Task: estimate the HSE06 (with PBE's spin-orbit coupling added) result for Ba₂LuO₆Sb [#225] (gap: HSE06, wavelength: 266, thickness: 500).
Answer: computed band gap indirectness with SOC (E_dir − Eg) 0.00 eV

Q: What does HSE06 (with PBE's spin-orbit coupling added) give for I₆PbTe [#146] (gap: HSE06, wavelength: 589, thickness: 500)?
A: The computed band gap indirectness with SOC (E_dir − Eg) is 0.09 eV.

Task: estimate the HSE06 (with PBE's spin-orbit coupling added) result for LiPbBr3 [R3c] (gap: HSE06, wavelength: 589, thickness: 500).
Answer: computed band gap indirectness with SOC (E_dir − Eg) 0.07 eV

Task: estimate the HSE06 (with PBE's spin-orbit coupling added) result for potassium germanium tribromide (KGeBr₃) [#198] (gap: HSE06, wavelength: 589, thickness: 500).
Answer: computed band gap indirectness with SOC (E_dir − Eg) 0.00 eV